Computed values

Compound; Space group; Method; Imaginary part of the interband dielectric function at 3 eV; Imaginary part of the interband dielectric function at 5 eV
tetragonal Sr5In4Sn; P4/mmm, tetragonal; r²SCAN; 5.6; 4.5